formula; symmetry; method; Seebeck coefficient calculated with AMSET at 900 K and an electron concentration of 10¹⁹ cm⁻³ [μV K⁻¹]; inverse electron lifetime due to polar phonons in the impurity-free crystal at 900 K [per ps]; fraction of electron scattering due to polar phonons in the pure crystal at 900 K [%]; σ (AMSET, ne = 10¹⁹ cm⁻³, T = 900 K) [S/cm]
AlSb; F-43m; AMSET without the carriers' screening of phonons (r2SCAN's bands fitted to HSE06's, with spin-orbit coupling); -482; 37.1; 58; 88